We ran GIPAW in r2SCAN-L, on the structure from r2SCAN on Cs2P2S6 in Immm and found that its shift of ³¹P is 48 ppm and its largest span of ³¹P's shielding is 528 ppm.